Calculated properties

| Crystal | Symmetry | Theory | 400–700 nm absorption cross section per volume of a sphere in water in the small-particle limit [μm²/μm³] | 700–1350 nm absorption cross section per volume of a sphere in water in the small-particle limit [μm²/μm³] |
|---|---|---|---|---|
| hexagonal Ga9Rh2Sr | P6/mmm | r²SCAN | 10 | 2.3 |
| tetragonal Ag4MgZn5 | P4/mmm | r²SCAN | 13 | 2.8 |
| tetragonal Bi2Hg | I4/mmm | r2SCAN+rVV10 | 20 | 2.8 |
| rhombohedral S2Sc2Y | R-3m | r²SCAN | 33 | 6.8 |
| tetragonal Ge4LaPt4Y | P4mm | r²SCAN | 21 | 6.6 |
| orthorhombic AuCu5Sc6 | Cmmm | r²SCAN | 27 | 8.8 |
| cubic F6Fr2KZn | Fm-3m | r²SCAN | 10 | 2.4 |
| monoclinic Ca2Rh2Sb | C2/c | r²SCAN | 19 | 4.8 |
| orthorhombic BNiTa | Pnma | r²SCAN | 12 | 3.1 |
| Sc3Pt2Sn3 | P-62m | r²SCAN | 15 | 4.5 |
| cubic RuY2Zn | Fm-3m | r²SCAN | 18 | 8.5 |
| hexagonal CuGa3Si2Y3 | P-62m | r²SCAN | 12 | 4.1 |
| Ba2SrLaS4 | P2/m | r2SCAN+rVV10 | 2.1 | 24 |
| orthorhombic AlMo2Ru | Immm | r²SCAN | 7.8 | 4.7 |
| orthorhombic Ca2In | Pnma | r²SCAN | 30 | 6.0 |